Computed values

cubic Mg2ZrIr (F-43m) by DFT (r2SCAN) -> avg. Bader vol. (Mg) 6.1 Å³, avg. Bader vol. (Zr) 16.8 Å³, avg. Bader vol. (Ir) 42.2 Å³
monoclinic RaEuF5 (C2/c) by DFT (r2SCAN) -> avg. Bader vol. (Ra) 26.9 Å³, avg. Bader vol. (Eu) 14.2 Å³, avg. Bader vol. (F) 14.6 Å³